Calculated properties

[r2SCAN] Sc5HfZn6 (space group Cmmm): electric field gradient V_zz at Hf = 3.26 ×10²¹ V/m², η_Q(Hf) = 0.34, size of the Hf NMR quadrupolar coupling C_Q = 266 MHz, highest Hf NQR frequency = 56.3 MHz
[r2SCAN] Ca4LaO(BO3)3 (space group Cm): effective electron mass in the c direction = 0.60 m_0, m_e*[010] = 0.99 m_0, m_e* (⊥ bc) = 3.4 m_0